Sc2RhPt [Fm-3m]
functional: r²SCAN
interband imaginary permittivity ε″ at 0.5 eV: 66
interband imaginary permittivity ε″ at 0.75 eV: 24
interband imaginary permittivity ε″ at 1 eV: 7.7
interband imaginary permittivity ε″ at 1.25 eV: 6.4
interband imaginary permittivity ε″ at 1.5 eV: 8.2
interband imaginary permittivity ε″ at 2 eV: 6.1

Mg4Pd4Pt5 [I4/m]
functional: r²SCAN
interband imaginary permittivity ε″ at 3 eV: 10
interband imaginary permittivity ε″ at 5 eV: 5.4

Y5SnSe5 [C2/m, no. 12]
functional: r2SCAN+rVV10
interband imaginary permittivity ε″ at 3 eV: 5.2
interband imaginary permittivity ε″ at 5 eV: 6.6

ordered W0.5Mo0.5Ni2 [Pmmm, no. 47]
functional: r²SCAN
interband imaginary permittivity ε″ at 0.5 eV: 36
interband imaginary permittivity ε″ at 0.75 eV: 36
interband imaginary permittivity ε″ at 1 eV: 39
interband imaginary permittivity ε″ at 1.25 eV: 43
interband imaginary permittivity ε″ at 1.5 eV: 38
interband imaginary permittivity ε″ at 2 eV: 31